DFT results

## Co<sub>6</sub>Ge<sub>2</sub>C [P4/mmm]
r2SCAN + spin-orbit coupling results
μ₀M_spin: 0.54 T

## CrF<sub>4</sub> [C2/c]
r2SCAN+U+rVV10 and HSE06 results
ω<sub>LO</sub>,max: 831 cm^-1

## Ba<sub>2</sub>YbAg<sub>5</sub>S<sub>6</sub> [C2/m]
r²SCAN results
Ag 4d PDOS per atom integrated over occupied states: 9.8
occupied Ag 4d band centre relative to E<sub>F</sub>: -3.53 eV
Ba 5p PDOS per atom integrated over occupied states: 6.0
occupied Ba 5p band centre relative to E<sub>F</sub>: -12.51 eV
Yb 5d PDOS per atom integrated over occupied states: 1.9
Yb 4f PDOS per atom integrated over occupied states: 13.3

## BaZn2Sb2 [Pnma]
r²SCAN results
net spin moment: 0.0 μB per atom

## YCuSi [P4/nmm]
GGA-PBEsol results
remark: without LO-TO splitting
highest-frequency Γ mode without LO–TO splitting: 318 cm^-1

## RbNi(SO<sub>3</sub>)<sub>2</sub> [R-3]
r2SCAN+U results
cell volume per atom: 15 Å³ per atom

## rhombohedral Bi<sub>2</sub>Te<sub>3</sub> [R-3m], Te<sub>Bi</sub>
DD-RSH-CAM results
E(+1/−1) - E<sub>VBM</sub>: 0.46 eV
E<sub>CBM</sub> - E(+1/−1): 0.26 eV

## Nb<sub>2</sub>Ru<sub>5</sub>GaSi<sub>2</sub> [P4/mbm]
r²SCAN results
L* (CIELAB colour): 76
CIELAB a*: 2
b* value: -1
chroma in the CIE L*a*b* colour space: 2

## In2Ga5Al [P-1]
r²SCAN results
Ga 4p PDOS per atom integrated over occupied states: 1.9
occupied Ga 4p band centre relative to E<sub>F</sub>: -3.73 eV
Al 3p PDOS per atom integrated over occupied states: 1.9
occupied Al 3p band centre relative to E<sub>F</sub>: -4.33 eV

## C15H12ClNO2 [C2]
r2SCAN+rVV10 results
minimum hydrogen–nitrogen bond distance d<sub>min</sub>: 1.03 Å
minimum carbon–hydrogen bond distance d<sub>min</sub>: 1.08 Å
minimum carbon–oxygen bond distance d<sub>min</sub>: 1.24 Å
distance between nearest carbon atoms: 1.39 Å
minimum carbon–chlorine bond distance d<sub>min</sub>: 1.74 Å

## LiAlMo<sub>2</sub>O<sub>8</sub> [P-1]
r²SCAN results
V<sub>zz</sub> at the Li nucleus: 0.07 ×10²¹ V/m²
η<sub>Q</sub>(Li): 0.97
magnitude of the Li quadrupole coupling constant: 0.068 MHz
highest NQR transition frequency for Li: 0.039 MHz
V<sub>zz</sub> at the Al nucleus: -0.84 ×10²¹ V/m²
η<sub>Q</sub>(Al): 0.96

## HfTiSnS6 [R-3, no. 148], R-3 ordered phase, 100% dissimilar pairs
rev-vdW-DF2 results
formation energy from the elements: -1.2 eV atom⁻¹

## AgNi<sub>2</sub>VS<sub>4</sub> [P-42m]
r²SCAN results
frequency of the lowest Γ-point optical mode (negative values denote imaginary frequencies): 58.74 cm^-1

## V<sub>3</sub>CP [Cmcm]
r²SCAN results
V<sub>zz</sub> at the C nucleus: -0.94 ×10²¹ V/m²
η<sub>Q</sub>(C): 0.24
V<sub>zz</sub> at the P nucleus: -1.58 ×10²¹ V/m²
η<sub>Q</sub>(P): 0.24

## TaVIr<sub>2</sub> [P4/mmm]
r2SCAN + spin-orbit coupling results
μ<sub>orb</sub> of V (spins ∥ c): 0.059 μB
orbital moment μ<sub>L</sub> of V for spins parallel to the a axis: 0.022 μB

## LiRa<sub>2</sub>Fe<sub>2</sub>N<sub>3</sub> [C2/c]
r2SCAN + spin-orbit coupling results
anisotropy constant K: 0.080 MJ/m³
magnetic anisotropy energy (MAE): 0.037 meV per magnetic atom

## Sr<sub>4</sub>Hf<sub>3</sub>ZrO<sub>12</sub> [P-1], electron transport
r2SCAN + spin-orbit coupling results
maximum power factor per unit relaxation time (PF/τ) for Seebeck magnitudes ≥ 100 μV/K at 300 K: 8.9 ×10¹⁰ W/(m K² s)

## I-Cu2WS4 [I-42m]
PBEsol, with the gap widened to HSE06's results
electronic dielectric constant with a scissor shift to the HSE06 band gap: 5.8
static relative permittivity ε<sub>r</sub> with the bandgap opened to match HSE06: 6.2

## CsBa<sub>2</sub>Ta<sub>3</sub>O<sub>10</sub> [P4/mmm], N<sub>O</sub>, Wyck. 2e, frac. coords [0, 0.5, 0.5]
r2SCAN with HSE06 band edges results
remark: further charges may be stable
zero-phonon line (ZPL) for electron capture at q = 0: 1.89 eV
avg. phonon energy (e⁻ capture at q = 0): 56 meV
classical ΔE<sub>b</sub> for nonradiative electron capture at charge 0: 0.12 eV

## MnCuGa [P63/mmc]
AM05 results
density of electronic states g(E) within roughly 0.2 eV on either side of the Fermi level: 0.660 states/eV per atom
spin polarization near E<sub>F</sub>: -39.51 %
maximum local spin moment: 3.102 μB

## Mg<sub>8</sub>ZrSn<sub>7</sub>As<sub>16</sub> [I-4]
HSEsol results
formation energy from the elements: -0.4 eV atom⁻¹

## Li<sub>3</sub>Ni(AsO<sub>4</sub>)(CO<sub>3</sub>) [P2<sub>1</sub>/m]
r2SCAN+U shifted to the HSE06 gap results
refractive index n<sub>b</sub> at 589 nm: 1.65
refractive index for 589 nm light polarised at an angle of 15° to the a-axis: 1.72
refractive index (589 nm, 10° from c): 1.76

## La6Ir2O [P21/c]
r2SCAN with the coupling to phonons results
r2SCAN Sommerfeld coefficient: 19.35 mJ/(mol K²)

## MnFe2B4 [Immm]
r²SCAN results
d ln M/d ln V: 1.42
modulus of hydrostatic compression: 230 GPa

## NiInW2O8 [P1]
r2SCAN+U results
incompressibility: 174 GPa

## TaAu<sub>3</sub> [P-6m2]
GGA-PBEsol results
C<sub>13</sub>: 142.1 GPa
C<sub>33</sub>: 278.3 GPa
C<sub>44</sub>: 39.66 GPa
Hill-averaged Poisson ratio: 0.400
longitudinal wave speed c<sub>L</sub> in a polycrystal: 3.525 km s⁻¹
transverse wave speed c<sub>T</sub> in a polycrystalline solid: 1.437 km s⁻¹

## Rb2NaInBr6 [Fm-3m]
r2SCAN+rVV10 results
crystal density: 3.98 g/cm3
formation energy with respect to competing phases: 20 meV atom⁻¹
crystal binding energy relative to isolated atoms: 3.01 eV atom⁻¹

## Sc<sub>6</sub>AgIn<sub>5</sub> [Cmmm]
r²SCAN results
average Bader volume of Sc: 13.5 Å3
average Bader volume of Ag: 27.8 Å3
average Bader volume of In: 30.8 Å3

## Ca2SnO4 [Pbam]
r2SCAN with HSE06 band edges results
p-type doping limit above the VBM: 1.24 eV
n-type Fermi-level limit below the conduction band edge: 0.17 eV

## Ga<sub>3</sub>AlN<sub>4</sub> [Pm]
r²SCAN results
specific heat at constant volume at 298 K: 0.461 kJ/(kg K)

## amorphous Se<sub>0.51</sub>S<sub>0.44</sub>P<sub>0.05</sub>
r2SCAN+rVV10 results
remark: a learned potential made the glass
mass per unit volume: 3.190 g/cm3
Young's modulus E: 11.4 GPa
average coordination number: 2.05
mean bond length ⟨d⟩: 2.219 Å
formation energy relative to the pure elements: 0.0784 eV atom⁻¹

## WIn2BiO8 [Cmmm]
vdW-DF-C09 results
cell volume per atom: 13 Å³ per atom